When Na2OS2Ti in P2_1/c, monoclinic is calculated with r²SCAN, the elastic stiffness constant C44 is 18.6 GPa, the elastic stiffness constant C55 is 20.0 GPa, the elastic stiffness constant C66 is 14.3 GPa, the elastic stiffness constant C15 is -2.2 GPa, the elastic stiffness constant C25 is -2.2 GPa and the elastic stiffness constant C35 is -10.1 GPa.
We ran r²SCAN on NiAs-type PV and found that its elastic stiffness constant C11 is 196 GPa, its elastic stiffness constant C12 is 34.2 GPa, its elastic stiffness constant C13 is 98.3 GPa, its elastic stiffness constant C33 is 328 GPa and its elastic stiffness constant C44 is 181 GPa.
When calcium magnesium niobium nitride (Ca4MgNb3N8) in R-3m, rhombohedral is calculated with r²SCAN, the elastic stiffness constant C11 is 373 GPa, the elastic stiffness constant C12 is 95.0 GPa, the elastic stiffness constant C13 is 85.9 GPa, the elastic stiffness constant C33 is 391 GPa, the elastic stiffness constant C44 is 133 GPa and the elastic stiffness constant C14 is -6.0 GPa.
When HgBeSe2 in Pna21 is calculated with r²SCAN, the elastic stiffness constant C11 is 97.4 GPa, the elastic stiffness constant C12 is 47.1 GPa, the elastic stiffness constant C13 is 34.6 GPa, the elastic stiffness constant C22 is 106 GPa, the elastic stiffness constant C23 is 39.3 GPa and the elastic stiffness constant C33 is 127 GPa.
When Ca4N4Si in P-1, triclinic is calculated with r²SCAN, the elastic stiffness constant C11 is 159 GPa, the elastic stiffness constant C12 is 61.3 GPa, the elastic stiffness constant C13 is 70.5 GPa, the elastic stiffness constant C22 is 202 GPa, the elastic stiffness constant C23 is 71.5 GPa and the elastic stiffness constant C33 is 146 GPa.
When Rh3Si4 in Pnma is calculated with r²SCAN, the elastic stiffness constant C44 is 113 GPa, the elastic stiffness constant C55 is 117 GPa and the elastic stiffness constant C66 is 92.6 GPa.
When Na3As-type Rb3Sb is calculated with r2SCAN+rVV10, the elastic stiffness constant C11 is 23.1 GPa, the elastic stiffness constant C12 is 10.6 GPa, the elastic stiffness constant C13 is 3.7 GPa, the elastic stiffness constant C33 is 26.3 GPa and the elastic stiffness constant C44 is 4.0 GPa.
We ran r²SCAN on nickel phosphide (Ni3P) in Cmcm, orthorhombic and found that its elastic stiffness constant C11 is 287 GPa, its elastic stiffness constant C12 is 187 GPa, its elastic stiffness constant C13 is 169 GPa, its elastic stiffness constant C22 is 312 GPa, its elastic stiffness constant C23 is 168 GPa and its elastic stiffness constant C33 is 332 GPa.